Computed values

YAgTe2 (P21/c) by r2SCAN+rVV10 shifted to the HSE06 gap -> calculated blueshift of the absorption onset from the bandgap 0.30 eV, direct optical absorption onset E_onset at 10 μm⁻¹ 2.14 eV, direct optical absorption coefficient α at λ = 589 nm 8.0 per μm, theoretical maximum power conversion efficiency of a 0.5 μm thick solar cell from direct absorption 26.3 %